BaSF [C2/m], holes by r2SCAN + SOC => Seebeck coefficient at 600 K and a carrier concentration of 1e+18 cm⁻³ 784 μV/K, Seebeck coefficient at 600 K and a carrier concentration of 1e+19 cm⁻³ 586 μV/K, Seebeck coefficient at 600 K and a carrier concentration of 1e+20 cm⁻³ 387 μV/K, Seebeck coefficient at 600 K and a carrier concentration of 1e+21 cm⁻³ 185 μV/K
RbCuC2 [#131], electron carriers by r2SCAN + SOC => Seebeck coefficient at 600 K and a carrier concentration of 1e+18 cm⁻³ -549 μV/K, Seebeck coefficient at 600 K and a carrier concentration of 1e+19 cm⁻³ -358 μV/K, Seebeck coefficient at 600 K and a carrier concentration of 1e+20 cm⁻³ -207 μV/K, Seebeck coefficient at 600 K and a carrier concentration of 1e+21 cm⁻³ -81 μV/K
wurtzite-derived Mg2PN3, electron carriers by HSE06 + SOC => Seebeck coefficient at 600 K and a carrier concentration of 1e+18 cm⁻³ -486 μV/K, Seebeck coefficient at 600 K and a carrier concentration of 1e+19 cm⁻³ -294 μV/K, Seebeck coefficient at 600 K and a carrier concentration of 1e+20 cm⁻³ -152 μV/K, Seebeck coefficient at 600 K and a carrier concentration of 1e+21 cm⁻³ -91 μV/K
Cu2HgSiTe3Se [Cm], holes by r2SCAN + SOC (remark: The undoped crystal's own electrons and holes change the coefficient by 10 μV/K or more up to 10¹⁸ per cm³ at 300 K, up to 10¹⁹ at 600 K and up to 10²⁰ at 900 K, and the second set's often at heavier doping and lower temperature too. Those values, of which some even have their sign reversed, hang on the gap, and on giving electrons and holes the same relaxation time. r2SCAN usually makes a gap too narrow. HSE06 gives these bands a gap of 0.59 eV) => Seebeck coefficient at 600 K and a carrier concentration of 1e+18 cm⁻³ -45 μV/K, Seebeck coefficient at 600 K and a carrier concentration of 1e+19 cm⁻³ 102 μV/K, Seebeck coefficient at 600 K and a carrier concentration of 1e+20 cm⁻³ 164 μV/K, Seebeck coefficient at 600 K and a carrier concentration of 1e+21 cm⁻³ 84 μV/K
BeCdGe2P4 [#82], electron carriers by r2SCAN + SOC => Seebeck coefficient at 600 K and a carrier concentration of 1e+18 cm⁻³ -554 μV/K, Seebeck coefficient at 600 K and a carrier concentration of 1e+19 cm⁻³ -360 μV/K, Seebeck coefficient at 600 K and a carrier concentration of 1e+20 cm⁻³ -197 μV/K, Seebeck coefficient at 600 K and a carrier concentration of 1e+21 cm⁻³ -109 μV/K
Y4Ti3O12 [#2], electron carriers by r2SCAN + SOC (remark: The electrons are so heavy that they may hop rather than move in bands, which the calculation assumes) => Seebeck coefficient at 600 K and a carrier concentration of 1e+18 cm⁻³ -757 μV/K, Seebeck coefficient at 600 K and a carrier concentration of 1e+19 cm⁻³ -559 μV/K, Seebeck coefficient at 600 K and a carrier concentration of 1e+20 cm⁻³ -360 μV/K, Seebeck coefficient at 600 K and a carrier concentration of 1e+21 cm⁻³ -157 μV/K
BaTi(AsO4)2 [C2/m], holes by r2SCAN + SOC => Seebeck coefficient at 600 K and a carrier concentration of 1e+18 cm⁻³ 772 μV/K, Seebeck coefficient at 600 K and a carrier concentration of 1e+19 cm⁻³ 573 μV/K, Seebeck coefficient at 600 K and a carrier concentration of 1e+20 cm⁻³ 375 μV/K, Seebeck coefficient at 600 K and a carrier concentration of 1e+21 cm⁻³ 179 μV/K
4H-stannic sulfide [#186], electron carriers by HSE06 + SOC => Seebeck coefficient at 600 K and a carrier concentration of 1e+18 cm⁻³ -581 μV/K, Seebeck coefficient at 600 K and a carrier concentration of 1e+19 cm⁻³ -384 μV/K, Seebeck coefficient at 600 K and a carrier concentration of 1e+20 cm⁻³ -197 μV/K, Seebeck coefficient at 600 K and a carrier concentration of 1e+21 cm⁻³ -72 μV/K
MoCr2Si6 [#21], electron carriers by r2SCAN + SOC (remark: The undoped crystal's own electrons and holes change the coefficient by 10 μV/K or more up to 10¹⁹ per cm³ at 600 K and up to 10²⁰ at 900 K, and the second set's often at heavier doping and lower temperature too. Those values, of which some even have their sign reversed, hang on the gap, and on giving electrons and holes the same relaxation time. HSE06 gives these bands a gap of 1.10 eV) => Seebeck coefficient at 600 K and a carrier concentration of 1e+18 cm⁻³ -56 μV/K, Seebeck coefficient at 600 K and a carrier concentration of 1e+19 cm⁻³ -389 μV/K, Seebeck coefficient at 600 K and a carrier concentration of 1e+20 cm⁻³ -279 μV/K, Seebeck coefficient at 600 K and a carrier concentration of 1e+21 cm⁻³ -128 μV/K
monoclinic LiYO2, p-type carriers by HSE06 + SOC => Seebeck coefficient at 600 K and a carrier concentration of 1e+18 cm⁻³ 807 μV/K, Seebeck coefficient at 600 K and a carrier concentration of 1e+19 cm⁻³ 608 μV/K, Seebeck coefficient at 600 K and a carrier concentration of 1e+20 cm⁻³ 410 μV/K, Seebeck coefficient at 600 K and a carrier concentration of 1e+21 cm⁻³ 213 μV/K
BeCN2 [#122], p-type carriers by r2SCAN + SOC => Seebeck coefficient at 600 K and a carrier concentration of 1e+18 cm⁻³ 774 μV/K, Seebeck coefficient at 600 K and a carrier concentration of 1e+19 cm⁻³ 576 μV/K, Seebeck coefficient at 600 K and a carrier concentration of 1e+20 cm⁻³ 378 μV/K, Seebeck coefficient at 600 K and a carrier concentration of 1e+21 cm⁻³ 187 μV/K
C2H3KS3 [#14], p-type carriers by r2SCAN + SOC (remark: The holes are so heavy that they may hop rather than move in bands, which the calculation assumes) => Seebeck coefficient at 600 K and a carrier concentration of 1e+18 cm⁻³ 775 μV/K, Seebeck coefficient at 600 K and a carrier concentration of 1e+19 cm⁻³ 576 μV/K, Seebeck coefficient at 600 K and a carrier concentration of 1e+20 cm⁻³ 377 μV/K, Seebeck coefficient at 600 K and a carrier concentration of 1e+21 cm⁻³ 173 μV/K
CdGeN2 (cadmium germanium nitride) [#122], p-type carriers by HSE06 + SOC => Seebeck coefficient at 600 K and a carrier concentration of 1e+18 cm⁻³ 793 μV/K, Seebeck coefficient at 600 K and a carrier concentration of 1e+19 cm⁻³ 595 μV/K, Seebeck coefficient at 600 K and a carrier concentration of 1e+20 cm⁻³ 399 μV/K, Seebeck coefficient at 600 K and a carrier concentration of 1e+21 cm⁻³ 214 μV/K
BaY2S4 [#62], p-type carriers by HSE06 + SOC => Seebeck coefficient at 600 K and a carrier concentration of 1e+18 cm⁻³ 608 μV/K, Seebeck coefficient at 600 K and a carrier concentration of 1e+19 cm⁻³ 411 μV/K, Seebeck coefficient at 600 K and a carrier concentration of 1e+20 cm⁻³ 223 μV/K, Seebeck coefficient at 600 K and a carrier concentration of 1e+21 cm⁻³ 87 μV/K
Ge4Te3S [#13], p-type carriers by r2SCAN + SOC (remark: The undoped crystal's own electrons and holes change the coefficient by 10 μV/K or more up to 10¹⁸ per cm³ at 600 K and up to 10¹⁹ at 900 K, and the second set's often at heavier doping and lower temperature too. Those values hang on the gap, and on giving electrons and holes the same relaxation time. r2SCAN usually makes a gap too narrow. HSE06 gives these bands a gap of 0.65 eV) => Seebeck coefficient at 600 K and a carrier concentration of 1e+18 cm⁻³ 315 μV/K, Seebeck coefficient at 600 K and a carrier concentration of 1e+19 cm⁻³ 319 μV/K, Seebeck coefficient at 600 K and a carrier concentration of 1e+20 cm⁻³ 190 μV/K, Seebeck coefficient at 600 K and a carrier concentration of 1e+21 cm⁻³ 73 μV/K
BaSi2O5 [Pnma], holes by r2SCAN + SOC => Seebeck coefficient at 600 K and a carrier concentration of 1e+18 cm⁻³ 822 μV/K, Seebeck coefficient at 600 K and a carrier concentration of 1e+19 cm⁻³ 624 μV/K, Seebeck coefficient at 600 K and a carrier concentration of 1e+20 cm⁻³ 426 μV/K, Seebeck coefficient at 600 K and a carrier concentration of 1e+21 cm⁻³ 228 μV/K